First-principles data

Os3Sc12Br16 (P-1, no. 2) was studied in r2SCAN+rVV10, where its heat of formation equals -1.51 eV atom⁻¹.